DFT results

Calculations on BaCa3Sr8 (space group P-31m, No. 162) with DFT-r2SCAN yield a net magnetic moment of 0.13 μB/atom.

Calculations on CrGd2MnO6 (space group P2_1/c, No. 14) with r2SCAN+U yield a net magnetic moment of 0.70 μB/atom.

With r2SCAN+rVV10, we obtain for As3In5P2 (space group Imm2, No. 44) a net magnetic moment of 0.00 μB/atom.

With DFT-r2SCAN, we obtain for CrIrO6Pd (space group P-31c, No. 163) a net magnetic moment of 0.11 μB/atom.

Calculations on Cl2NiO6 (space group Pa-3, No. 205) with r2SCAN+U yield a net magnetic moment of 0.00 μB/atom.

Calculations on NaPdF3 (space group Pnma) with DFT-HSE06 yield a net magnetic moment of 0.00 μB/atom.

With r2SCAN+rVV10, we obtain for C12H10Eu2O16 (space group P-1) a net magnetic moment of 0.15 μB/atom.

With DFT-r2SCAN, we obtain for Zr2Co3Sn2 (space group R3m) a net magnetic moment of 0.00 μB/atom.

With rVV10, we obtain for FeGeO3 (space group Pmma, No. 51) (on the lattice of CuGeO3) a net magnetic moment of 0.81 μB/atom.

Calculations on Ce2Ni2Zn (space group Immm, No. 71) with DFT-r2SCAN yield a net magnetic moment of 0.00 μB/atom.

Calculations on NiInO3 (space group Cc) with r2SCAN+U (remark: the magnetic order is undecided) yield a net magnetic moment of 0.07 μB/atom.

Calculations on BaCr2O6 (space group Cmcm) with r2SCANh (remark: the magnetic order is undecided) yield a net magnetic moment of 0.22 μB/atom.

Calculations on Cr2Ge2Sc (space group I4/mmm, No. 139) with DFT-PBEsol yield a net magnetic moment of 0.00 μB/atom.

With DFT-r2SCAN, we obtain for B4Mg3Mn5O16 (space group P1, No. 1) (remark: the magnetic order is undecided) a net magnetic moment of 0.18 μB/atom.

With DFT-r2SCAN, we obtain for BaC17Sc22 (space group P-1, No. 2) a net magnetic moment of 0.00 μB/atom.

Calculations on C2Mo2Ta (space group P-3m1, No. 164) with DFT-r2SCAN yield a net magnetic moment of 0.00 μB/atom.